First-principles data

Q: What does r2SCAN give for CoNiAl2 [P4/mmm]?
A: The quadrupole coupling size (Ni) is 2.41 MHz, the highest NQR line (Ni) is 1.20 MHz, the field gradient Vzz (Al) is 0.10 ×10²¹ V/m², the field gradient's asymmetry (Al) is 0.00, the quadrupole coupling size (Al) is 0.348 MHz and the highest NQR line (Al) is 0.104 MHz.

Task: estimate the r2SCAN result for strontium manganese platinum arsenide (Sr2MnPt3As4) [P-4m2, #115].
Answer: quadrupole coupling size (Mn) 7.31 MHz and highest NQR line (Mn) 2.19 MHz